Computed values

DFT (PBEsol) predicts that Ba7Sb3N2 (I4/mmm) has a volume of the unit cell of 813.1 Å³ and a number of formula units Z of 2.
DFT (PBE) gives Mo2CrB2 (#127) a unit cell volume of 106.0 Å³, a number of formula units Z of 2 and a volume per atom of 10.60 Å³.
DFT (r2SCAN) gives ZrTaMnRu (#99) a unit cell volume (4 atoms) of 63.00 Å³.
DFT (r2SCAN) gives CuZnO2 (#115) a volume of the unit cell of 46.15 Å³, a number of formula units Z of 1 and a volume per atom of 11.54 Å³.
DFT (PBE) gives Pr4SbO4I (#65) a unit cell volume of 451.0 Å³ and a number of atoms in the cell of 20.
DFT (PBEsol) gives rock-salt tantalum(II) oxide a volume of the conventional unit cell of 87.98 Å³ and a number of atoms in the cell of 8.
r²SCAN+D3(BJ) predicts that silicon monophosphide (#186) has a cell volume (Z = 2) of 70.68 Å³.
PET-OMat-S (machine-learned potential) gives Ta2NbC3 (P-62m) a cell volume V of 73.56 Å³ and a number of formula units Z of 1.